{"formula": "Sr2InAs2", "sg": "Cmc2_1, no. 36", "xc": "r2SCAN+rVV10", "electric field gradient V_zz at In [×10²¹ V/m²]": 2.86, "EFG asymmetry (In)": 0.92, "magnitude of C_Q(In) [MHz]": 53.5, "highest zero-field quadrupole resonance frequency of the In nuclei [MHz]": 8.26}
{"formula": "C11H15LaO10", "sg": "P-1", "xc": "r2SCAN+rVV10", "electric field gradient V_zz at La [×10²¹ V/m²]": -3.71, "EFG asymmetry (La)": 0.31, "magnitude of C_Q(La) [MHz]": 18.5, "highest zero-field quadrupole resonance frequency of the La nuclei [MHz]": 3.92}